At the r2SCAN+U level, NiPdAu2O4 (C2/m) shows a DOS at E_F with SOC of 0.08 per eV per atom. According to r2SCAN meta-GGA, HfZn11Al (C2/m) has a DOS at E_F with SOC of 0.22 per eV per atom and an E_coh with spin-orbit coupling of 2.07 eV atom⁻¹. According to r2SCAN meta-GGA, TiWCrMn (F-43m) has a DOS at E_F with SOC of 0.59 per eV per atom and an E_coh with spin-orbit coupling of 4.72 eV atom⁻¹. According to r2SCAN meta-GGA, SrAu2SnGe (P4/nmm) has a DOS at E_F with SOC of 0.35 per eV per atom.